Simulation summary

r²SCAN with HSE06 band edges run on AlGeP (P3m1), substitutional N on the P site (N_P), growth environment in which the defect forms most readily, lattice site 1b (1/3, 2/3, 0.08) finished: E_form at the VBM (q = 0) = 2.05 eV
r²SCAN+rVV10 run on Ti(SO4)2·2H2O (P21/c) finished: effective mass of holes at 17° to the ab-plane normal = 3.1 m₀, hole effective mass along the b axis = 5.3 m₀, mh at 17° to [100] = 17 m₀
r²SCAN-L run on MgIrZn2 (I-4m2) finished: cell volume per atom = 14.6 Å3/atom
r²SCAN+U+rVV10 run on FeMoO4Cl (P4/nmm) finished: E above hull = 11 meV per atom, density ρ = 3.69 g/cm3
r²SCAN+U run on Ba3Hf2VO9 (C2/m) finished: rms vibrational amplitude of V in the a direction at 298 K = 0.058 Å, b-axis RMS displacement of V at 298 K = 0.060 Å, root-mean-square displacement of vanadium along the c axis at 298 K = 0.060 Å, rms vibrational amplitude of O in the a direction at 298 K = 0.081 Å, b-axis RMS displacement of O at 298 K = 0.081 Å, root-mean-square displacement of oxygen along the c axis at 298 K = 0.081 Å
PBEsol run on InGa4Al2As7 (R3m) (remark: doubtful: the gap is so narrow that the bands may be inverted) finished: reciprocal of the direction-averaged inverse hole effective mass = 0.114 m₀
HSE06 with spin–orbit coupling run on CdS0.1875Se0.625Te0.1875/CdSe, pseudomorphic on Hg0.5625Mg0.4375Se(001) finished: ΔEc (CdSe relative to CdS0.1875Se0.625Te0.1875) = -0.0698 eV, ΔEv (CdS0.1875Se0.625Te0.1875 relative to CdSe) = 0.185 eV, calculated Eg(CdS0.1875Se0.625Te0.1875) = 1.26 eV, calculated Eg(CdSe) = 1.38 eV
GAM run on SrZrCu2Zn2 (P-3m1) finished: DOS near EF (about ±0.2 eV) = 0.679 states/eV per atom
rev-vdW-DF2 run on B2NAs (C2), two-dimensional crystal, 2 monolayers finished: valence band maximum below the vacuum level = 5.44 eV
r²SCAN+rVV10 run on WMoO6 (P21/m) finished: K0 = 70 GPa
PBEsol+SOC run on CrRh (Pmma) finished: DOS near EF (about ±0.2 eV) = 1.001 states/eV per atom
r²SCAN+rVV10 run on melt-quenched amorphous SnO2-In2O3-SiO2-Ga2O3 (17.5 mol% SiO2, 11.7 mol% In2O3 and 5.3 mol% Ga2O3, balance SnO2) (remark: a learned potential made the glass) finished: density ρ = 5.96 g/cm3